Calculated properties

r2SCAN+rVV10 predicts that ordered Mg0.2Cd0.8S [R3m] has an elastic tensor component C11 of 90.7 GPa, an elastic tensor component C12 of 50.8 GPa, an elastic tensor component C13 of 45.3 GPa, an elastic tensor component C33 of 97.3 GPa, an elastic tensor component C44 of 14.5 GPa and an elastic tensor component C14 of -7.9 GPa.
r2SCAN+rVV10 predicts that Sr2ZnSbAs [Cmc21] has an elastic tensor component C11 of 91.1 GPa, an elastic tensor component C12 of 29.7 GPa, an elastic tensor component C13 of 30.5 GPa, an elastic tensor component C22 of 70.3 GPa, an elastic tensor component C23 of 25.4 GPa and an elastic tensor component C33 of 68.3 GPa.
r2SCAN+rVV10 predicts that C17H18O3 [P-1] has an elastic tensor component C11 of 20.0 GPa, an elastic tensor component C12 of 8.1 GPa, an elastic tensor component C13 of 10.3 GPa, an elastic tensor component C22 of 18.6 GPa, an elastic tensor component C23 of 11.5 GPa and an elastic tensor component C33 of 31.7 GPa.
r2SCAN+rVV10 predicts that C15H12BrFN2O4 [P1] has an elastic tensor component C44 of 3.5 GPa, an elastic tensor component C55 of 6.7 GPa, an elastic tensor component C66 of 5.2 GPa, an elastic tensor component C14 of -0.8 GPa, an elastic tensor component C15 of -2.0 GPa and an elastic tensor component C16 of 0.0 GPa.
r2SCAN+rVV10 gives La6Sb3P2Se [C2/m] an elastic tensor component C46 of -10.3 GPa.
r2SCAN+rVV10 gives K2OsCOBr5 [Pnma] an elastic tensor component C11 of 21.9 GPa, an elastic tensor component C12 of 13.2 GPa, an elastic tensor component C13 of 10.2 GPa, an elastic tensor component C22 of 35.3 GPa, an elastic tensor component C23 of 14.8 GPa and an elastic tensor component C33 of 28.7 GPa.
r2SCAN+rVV10 predicts that BaYCuTe2S [Cmcm] has an elastic tensor component C44 of 33.9 GPa, an elastic tensor component C55 of 27.9 GPa and an elastic tensor component C66 of 38.6 GPa.
r2SCAN+rVV10 gives As2Se3 [C2/m] an elastic tensor component C44 of 38.4 GPa, an elastic tensor component C55 of 17.7 GPa, an elastic tensor component C66 of 11.1 GPa, an elastic tensor component C15 of -4.9 GPa, an elastic tensor component C25 of 6.0 GPa and an elastic tensor component C35 of -5.9 GPa.
DFT (r2SCAN) gives Ca4GaSi3 [Pmm2] an elastic tensor component C11 of 120 GPa, an elastic tensor component C12 of 27.0 GPa, an elastic tensor component C13 of 25.5 GPa, an elastic tensor component C22 of 100 GPa, an elastic tensor component C23 of 24.9 GPa and an elastic tensor component C33 of 101 GPa.
DFT (r2SCAN) predicts that NaEr(SO4)2 [P21/m] has an elastic tensor component C44 of 20.2 GPa, an elastic tensor component C55 of 33.9 GPa, an elastic tensor component C66 of 19.7 GPa, an elastic tensor component C15 of 0.4 GPa, an elastic tensor component C25 of 6.6 GPa and an elastic tensor component C35 of 8.2 GPa.
DFT (r2SCAN) predicts that SrNiZr2N4 [Cmcm] has an elastic tensor component C44 of 89.0 GPa, an elastic tensor component C55 of 97.0 GPa and an elastic tensor component C66 of 79.4 GPa.
DFT (r2SCAN) gives ZrFe6Ga6 [Immm] an elastic tensor component C44 of 54.9 GPa, an elastic tensor component C55 of 87.3 GPa and an elastic tensor component C66 of 63.1 GPa.